Simulation summary

compound & space group & method & remark & result \\
\hline
VCr7 & I4/mmm & GGA-PBEsol & - & unit cell volume (Z = 2) 181.2 Å³; volume per atom 11.33 Å³ \\
Mg2Sc2Cu & I4/mmm & r²SCAN & - & unit cell volume (Z = 2) 206.7 Å³ \\
Ni2Y2LaB2N3 & #139 & r²SCAN & - & unit cell volume 257.2 Å³; number of formula units Z 2 \\
CuFe3Sb4Te4 & #6 & PET-OMat-S (machine-learned potential) & not the ground state & unit cell volume (12 atoms) 353.9 Å³ \\
titanium(II) sulfide & #109 & B3PW91 & - & unit cell volume 116.4 Å³; number of formula units Z 4 \\
wurtzite gallium(III) phosphide & - & MACE-MPA-0 (machine-learned potential) & - & unit cell volume (4 atoms) 83.97 Å³ \\
CaLaAuCu & Amm2 & r²SCAN & - & unit cell volume (8 atoms) 203.9 Å³ \\
GaIn2ScO6 & #187 & SevenNet-l3i5 (machine-learned potential) & - & unit cell volume (10 atoms) 126.3 Å³ \\
Ru4NbTaTi2 & #123 & r2SCAN+D3(BJ) & - & unit cell volume 119.1 Å³; number of formula units Z 1; volume per atom 14.89 Å³ \\
Sc2Cu17 & P63/mmc & r²SCAN & - & unit cell volume (38 atoms) 489.1 Å³; volume per atom 12.87 Å³ \\
Ti4VC4 & I4/m & r²SCAN & - & unit cell volume 197.6 Å³; number of formula units Z 2; volume per atom 10.98 Å³ \\
AlGaSb2 & #160 & PET-OMat-S (machine-learned potential) & - & unit cell volume (hexagonal axes) 361.6 Å³; number of formula units Z 3 \\